Computed values

c-In2O3, In-site B, Wyckoff 24d, x = 0.28, y = 0, z = 0.25; r²SCAN with HSE06 band edges; emission width at 300 K (electron capture at charge +1) 0.56 eV
ZrGe in P63/mmc, #194; r2SCAN; lattice constant a 3.823 Å; lattice constant c 6.781 Å; density 6.339 g/cm³; mean distance to the nearest neighbour 2.783 Å